Simulation summary

formula & symmetry & theory & ρ0λ [10⁻¹⁶ Ω m²] & ρλ along the best axis [10⁻¹⁶ Ω m²] & (ρλ)_max (worst axis) [10⁻¹⁶ Ω m²] & spin polarization of the current (negative for minority spin) [%] \\
\hline
V₆Mo₅Fe & Immm, no. 71 & r²SCAN & 8.5 & 7.3 & 9.7 & -24 \\